r2SCAN+U run on Zn2CrWO6 [P21/c] finished: valence band edge splitting ΔEv between spin channels = 1.91 eV, opposite-spin CBM relative to the overall CBM = 0.67 eV
r2SCAN with spin–orbit coupling run on OsGe2 [C2/m] (remark: The undoped crystal's own electrons and holes change the coefficient by 10 μV/K or more up to 10²⁰ per cm³ at 300 K, up to 10²⁰ at 600 K and up to 10²¹ at 900 K, and the second set's often at heavier doping and lower temperature too. Those values hang on the overlap, and on giving electrons and holes the same relaxation time. HSE06 gives these bands a gap of 0.22 eV) finished: undoped electrical conductivity over relaxation time along the best-conducting direction at room temperature = 17 ×10¹⁸ per Ω m s, undoped electrical conductivity over relaxation time along the best-conducting direction at 600 K = 28 ×10¹⁸ per Ω m s, undoped electrical conductivity over relaxation time along the best-conducting direction at 900 K = 42 ×10¹⁸ per Ω m s, intrinsic conductivity per relaxation time σ/τ at room temperature along the second most conductive axis = 5.9 ×10¹⁸ per Ω m s, intrinsic conductivity per relaxation time σ/τ at 600 K along the second most conductive axis = 11 ×10¹⁸ per Ω m s, intrinsic conductivity per relaxation time σ/τ at 900 K along the second most conductive axis = 17 ×10¹⁸ per Ω m s
HSE run on monoclinic CaNiGe2O6 [C2/c, #15] finished: theoretical direct band gap = 4.36 eV
r²SCAN run on cubic ZrW2 [Fd-3m, #227] finished: interband contribution to ε2 at 0.5 eV = 19, interband contribution to ε2 at 0.75 eV = 24, interband contribution to ε2 at 1 eV = 30, interband contribution to ε2 at 1.25 eV = 32, interband contribution to ε2 at 1.5 eV = 33, interband contribution to ε2 at 2 eV = 33
r²SCAN run on orthorhombic Ti8VSn2 [Immm, #71] finished: maximum spin moment within an atomic sphere = 1.27 μB
r²SCAN run on orthorhombic B2SO6 [Ibam, #72] finished: first-order pressure coefficient of the electronic gap = 44.3 meV/GPa, theoretical dE_g/d ln V = -3.42 eV, theoretical aV (lowest direct gap) = -3.42 eV, bulk modulus B = 77.1 GPa
r²SCAN run on orthorhombic La2Pd2Pt6P [Amm2, #38] finished: density of states at the Fermi energy = 0.42 per eV per atom
r²SCAN run on monoclinic Ba2YCoO5 [P2_1, #4] finished: AFM–PM transition temperature TN = 70 K, mean-field ordering temperature = 293 K, Weiss temperature θW = -279 K, spin wave (SW) bandwidth WSW = 41 meV, maximum magnon velocity v_max = 21 km s⁻¹, lowest magnon propagation speed = 3.5 km s⁻¹
r²SCAN run on SrAlSi5O2N7 [P1] (remark: signs depend on the cell's orientation) finished: piezoelectric constant e31 = -0.47 C m⁻², piezoelectric constant e32 = 0.58 C m⁻², piezoelectric constant e33 = -0.04 C m⁻², piezoelectric constant e34 = 0.81 C m⁻², piezoelectric constant e35 = 0.41 C m⁻², piezoelectric constant e36 = -0.07 C m⁻²
r2SCAN+D4 run on Ni3(BO3)2 [Pnnm] finished: local spin moment on Ni = 1.66 μB
r2SCAN+rVV10 run on a-In0.36Zn0.36Sn0.28O1.46 (remark: a learned potential made the glass) finished: density ρ = 6.39 g/cm³
r2SCAN+rVV10 run on orthorhombic In2GaI3 [Immm, #71] finished: energy above hull (E_hull) = 94 meV/atom, cohesive energy = 2.51 eV atom⁻¹, density ρ = 4.88 g/cm³, ΔHf (incl. SOC) = -0.378 eV atom⁻¹
r²SCAN run on cubic SrCaAgZn [F-43m, #216] finished: ħω_p = 5.32 eV, Fermi-surface rms average of vF = 6.05 ×10⁵ m/s, ρ0 × λ = 11.7 ×10⁻¹⁶ Ω m²
r2SCAN+U run on monoclinic NaCeSn2Br8 [P2/m, #10] finished: heat of formation = -1.43 eV atom⁻¹
r2SCAN with spin–orbit coupling run on orthorhombic Bi5Nb3O15 [Pnc2, #30] (remark: The holes are so heavy that they may hop rather than move in bands, which the calculation assumes) finished: intrinsic carrier density at 900 K = 4.1e+15 cm⁻³
r2SCAN with HSE06 band edges run on orthorhombic ZrO2 [Pca2_1, #29], iron-for-zirconium substitution finished: E_ZPL (hole capture, initial charge -2) = 3.58 eV, reorganization energy for hole capture by the q = -2 defect = 0.87 eV, mean energy of the phonons coupled to hole capture by a centre of charge -2 = 66 meV, Huang–Rhys factor (lower bound) for hole capture in the -2 charge state = 13.3, classical hole capture barrier (q = -2) = 2.09 eV, vertical emission energy for radiative hole capture by the -2 state = 2.70 eV
r²SCAN run on PtZnGa [Cm] finished: cell volume per atom = 16.8 Å3/atom
HSE run on rhombohedral Tl2MgCr3F12 [R-3m, #166] finished: theoretical bandgap = 0.00 eV
r²SCAN run on trigonal Zr2O [P312, #149] finished: ratio of absorption cross-section to particle volume for a small sphere suspended in water at wavelengths of 400 to 700 nm = 15 μm²/μm³, ratio of absorption cross-section to particle volume for a small sphere suspended in water at wavelengths of 700 to 1350 nm = 4.2 μm²/μm³
r²SCAN run on tetragonal Mg4IrPt3 [P4/mmm, #123] finished: CIE L* = 85, a* coordinate in CIELAB color space = 2, b* value = 6, metric chroma C*ab = 6
r²SCAN run on 8H-ZnS finished: elastic stiffness constant C11 = 130 GPa, elastic stiffness constant C12 = 59.7 GPa, elastic stiffness constant C13 = 45.1 GPa, elastic stiffness constant C33 = 147 GPa, elastic stiffness constant C44 = 30.7 GPa
r²SCAN run on cubic Sc6Ga2C [Fm-3m, #225] finished: bulk modulus K = 80 GPa
r2SCAN with HSE06 band edges run on orthorhombic BaSi6ON8 [Imm2, #44], oxygen vacancy (remark: further charges may be stable) finished: full width at half maximum of the emission band at room temperature for hole capture at charge -1 = 0.67 eV
GW (G₀W₀@PBEsol) run on rhombohedral In4Ga3P6As [R3m, #160], antimony-for-phosphorus substitution (site 1 of 6), 1-in-18 replacement finished: theoretical maximum bandgap in the neighbourhood of the Fermi energy = 0.838 eV, theoretical E_gap (HOMO-LUMO) = 0.838 eV
r²SCAN run on orthorhombic Dy3Pd2Ga9 [Immm, #71] finished: PDOS(EF) of dysprosium 5d orbitals per eV per atom of Dy = 0.31, PDOS(EF) of palladium 4d orbitals per eV per atom of Pd = 0.13, PDOS(EF) of gallium 4s orbitals per eV per atom of Ga = 0.032, PDOS(EF) of gallium 4p orbitals per eV per atom of Ga = 0.092
r2SCAN+rVV10 run on monoclinic BiPd2ZrS6 [P2_1/c, #14] finished: heat of formation = -0.79 eV atom⁻¹
r2SCAN with HSE06 band edges run on monoclinic PdSO4 [C2/c, #15], chlorine-for-oxygen substitution, 8f (0.01, 0.22, 0.09) finished: E_ZPL (hole capture, initial charge 0) = 1.59 eV, reorganization energy for hole capture by the q = 0 defect = 0.84 eV, mean energy of the phonons coupled to hole capture by a centre of charge 0 = 30 meV, Huang–Rhys factor (lower bound) for hole capture in the 0 charge state = 28.2, classical hole capture barrier (q = 0) = 0.17 eV, vertical emission energy for radiative hole capture by the 0 state = 0.75 eV
r2SCAN+rVV10 with HSE06 band edges run on tetragonal MgInAlTe4 [I-4, #82], chromium-for-magnesium substitution finished: number of unpaired electrons (q = +1) = 3, number of unpaired electrons (q = 0) = 4, number of unpaired electrons (q = -1) = 5
r2SCAN+rVV10 run on orthorhombic CsKAu2Se2 [Amm2, #38] finished: energy above hull (E_hull) = 19 meV/atom, cohesive energy = 3.27 eV atom⁻¹, density ρ = 6.21 g/cm³, ΔHf (incl. SOC) = -0.796 eV atom⁻¹
r²SCAN run on Hf2AuAl2 [P4/mbm] finished: theoretical SOC-corrected band gap = 0.00 eV
an estimate of the branch point (r2SCAN) run on PbGe2O6 [P-31m] finished: charge neutrality level above the VBM = 2.96 eV
r2SCAN+rVV10 run on orthorhombic CsLiSO4 [Pnma, #62] finished: heat of formation = -2.10 eV atom⁻¹